DFT results

| formula | symmetry | functional | result |
|---|---|---|---|
| Sc3CoIr2 | Cmmm | r²SCAN | Bader partial charge averaged over Sc sites 1.57 e; Bader partial charge averaged over Co sites -1.07 e; Bader partial charge averaged over Ir sites -1.82 e |
| quadruple perovskite Mn$_{4}$Cu$_{3}$CaO$_{12}$ | - | r2SCAN+U | Bader partial charge averaged over Ca sites 1.60 e; Bader partial charge averaged over Cu sites 1.24 e; Bader partial charge averaged over Mn sites 2.03 e; Bader partial charge averaged over O sites -1.12 e |
| GaMgIO$_{6}$ | P$\bar{3}$1c | r²SCAN | Bader partial charge averaged over Mg sites 1.79 e; Bader partial charge averaged over Ga sites 2.03 e; Bader partial charge averaged over I sites 3.67 e; Bader partial charge averaged over O sites -1.25 e |
| VSnF$_{4}$ | C2/c | r2SCAN+U | Bader partial charge averaged over Sn sites 1.66 e; Bader partial charge averaged over V sites 1.62 e; Bader partial charge averaged over F sites -0.82 e |
| CrYOSe$_{2}$ | C2/m | r²SCAN | Bader partial charge averaged over Y sites 2.12 e; Bader partial charge averaged over Cr sites 1.35 e; Bader partial charge averaged over O sites -1.39 e; Bader partial charge averaged over Se sites -1.04 e |
| AgGdSrSe$_{2}$S | Cmcm | r2SCAN+rVV10 | Bader partial charge averaged over Ag sites 0.15 e; Bader partial charge averaged over Sr sites 1.55 e; Bader partial charge averaged over Gd sites 1.86 e; Bader partial charge averaged over Se sites -1.18 e; Bader partial charge averaged over S sites -1.20 e |
| Rh$_{6}$Sr$_{2}$As$_{5}$ | I4/mmm | r²SCAN | Bader partial charge averaged over Sr sites 1.44 e; Bader partial charge averaged over Rh sites -0.23 e; Bader partial charge averaged over As sites -0.29 e |
| Ag$_{2}$BaSbTe$_{4}$ | I222 | r2SCAN+rVV10 | Bader partial charge averaged over Ag sites 0.13 e; Bader partial charge averaged over Ba sites 1.43 e; Bader partial charge averaged over Sb sites 0.56 e; Bader partial charge averaged over Te sites -0.56 e |
| MgTi2O2(PO4)2 | Fdd2 | r²SCAN | Bader partial charge averaged over Mg sites 1.80 e; Bader partial charge averaged over Ti sites 2.36 e; Bader partial charge averaged over P sites 3.89 e; Bader partial charge averaged over O sites -1.43 e |
| Y$_{4}$BSeS$_{2}$ | I$\bar{4}$m2 | r²SCAN | Bader partial charge averaged over Y sites 1.76 e; Bader partial charge averaged over B sites -2.27 e; Bader partial charge averaged over Se sites -1.57 e; Bader partial charge averaged over S sites -1.59 e |
| AlInIr$_{2}$ | P4/mmm | r²SCAN | Bader partial charge averaged over Ir sites -1.56 e; Bader partial charge averaged over In sites 0.84 e; Bader partial charge averaged over Al sites 2.27 e |
| Sc$_{4}$AsP$_{2}$ | Cmcm | r²SCAN | Bader partial charge averaged over Sc sites 1.52 e; Bader partial charge averaged over As sites -1.95 e; Bader partial charge averaged over P sites -2.06 e |
| K$_{2}$PoBr$_{6}$ | P2$_{1}$/c | r2SCAN+rVV10 | Bader partial charge averaged over K sites 0.86 e; Bader partial charge averaged over Po sites 1.64 e; Bader partial charge averaged over Br sites -0.56 e |
| SbOF | P2$_{1}$/c | r2SCAN+rVV10 | Bader partial charge averaged over Sb sites 2.09 e; Bader partial charge averaged over O sites -1.29 e; Bader partial charge averaged over F sites -0.80 e |
| HgCu$_{2}$Cs$_{3}$F$_{9}$ | C2 | r2SCAN+U | Bader partial charge averaged over Cs sites 0.92 e; Bader partial charge averaged over Cu sites 1.42 e; Bader partial charge averaged over Hg sites 1.31 e; Bader partial charge averaged over F sites -0.77 e |
| SnMg$_{7}$ | P$\bar{6}$m2 | r²SCAN | Bader partial charge averaged over Sn sites -3.06 e |
| Ni$_{9}$MgGe$_{2}$ | P4/mmm | r²SCAN | Bader partial charge averaged over Mg sites 1.59 e; Bader partial charge averaged over Ni sites -0.22 e; Bader partial charge averaged over Ge sites 0.21 e |
| SnLi$_{4}$Se$_{4}$ | Pnma | r²SCAN | Bader partial charge averaged over Li sites 0.89 e; Bader partial charge averaged over Sn sites 1.30 e; Bader partial charge averaged over Se sites -1.22 e |
| C$_{38}$H$_{30}$CuN$_{4}$O$_{4}$ | P$\bar{1}$ | r2SCAN+rVV10 | Bader partial charge averaged over N sites -0.99 e; Bader partial charge averaged over H sites 0.10 e; Bader partial charge averaged over Cu sites 1.15 e; Bader partial charge averaged over C sites 0.10 e; Bader partial charge averaged over O sites -1.01 e |
| In$_{4}$Rh$_{5}$Zr | P4/mmm | r²SCAN | Bader partial charge averaged over Zr sites 1.68 e; Bader partial charge averaged over Rh sites -0.85 e; Bader partial charge averaged over In sites 0.64 e |
| C$_{5}$H$_{9}$NO$_{4}$ | Ibam | r2SCAN+rVV10 | Bader partial charge averaged over C sites 0.65 e; Bader partial charge averaged over H sites 0.34 e; Bader partial charge averaged over O sites -1.27 e; Bader partial charge averaged over N sites -1.18 e |
| Cd$_{2}$P$_{2}$Se$_{6}$ | C2/m | r2SCAN+rVV10 | Bader partial charge averaged over Cd sites 0.86 e; Bader partial charge averaged over P sites 0.42 e; Bader partial charge averaged over Se sites -0.43 e |
| Cs4Hg3Cl10 | I4/mmm | r2SCAN+rVV10 | Bader partial charge averaged over Cs sites 0.88 e; Bader partial charge averaged over Hg sites 0.95 e; Bader partial charge averaged over Cl sites -0.64 e |
| CsRbRu2S4 | Cm | r2SCAN+rVV10 | Bader partial charge averaged over Cs sites 0.80 e; Bader partial charge averaged over Rb sites 0.83 e; Bader partial charge averaged over Ru sites 0.56 e; Bader partial charge averaged over S sites -0.68 e |
| CuLaCaGe$_{3}$ | Fmmm | r²SCAN | Bader partial charge averaged over Ca sites 1.41 e; Bader partial charge averaged over La sites 1.47 e; Bader partial charge averaged over Cu sites -0.41 e; Bader partial charge averaged over Ge sites -0.82 e |
| InPd$_{12}$Zr$_{3}$ | P4/mmm | r²SCAN | Bader partial charge averaged over Zr sites 1.81 e; Bader partial charge averaged over Pd sites -0.52 e; Bader partial charge averaged over In sites 0.81 e |
| TiMo5 | Cmmm | r²SCAN | Bader partial charge averaged over Ti sites 1.17 e; Bader partial charge averaged over Mo sites -0.23 e |
| NbFePd6 | P4/mmm | r²SCAN | Bader partial charge averaged over Nb sites 1.54 e; Bader partial charge averaged over Fe sites 0.79 e; Bader partial charge averaged over Pd sites -0.39 e |
| Sc4Co3Sb4 | Pm | r²SCAN | Bader partial charge averaged over Sc sites 1.52 e; Bader partial charge averaged over Co sites -0.48 e; Bader partial charge averaged over Sb sites -1.16 e |
| AgRhK$_{2}$H$_{6}$ | P$\bar{3}$m1 | r²SCAN | Bader partial charge averaged over K sites 0.83 e; Bader partial charge averaged over Rh sites 0.13 e; Bader partial charge averaged over Ag sites 0.22 e; Bader partial charge averaged over H sites -0.33 e |
| C$_{28}$H$_{22}$Br$_{4}$O$_{4}$ | P$\bar{1}$ | r2SCAN+rVV10 | Bader partial charge averaged over C sites 0.10 e; Bader partial charge averaged over H sites 0.10 e; Bader partial charge averaged over O sites -1.22 e; Bader partial charge averaged over Br sites -0.06 e |
| ZnAg$_{5}$La$_{6}$ | Immm | r²SCAN | Bader partial charge averaged over La sites 1.30 e; Bader partial charge averaged over Ag sites -1.32 e; Bader partial charge averaged over Zn sites -1.17 e |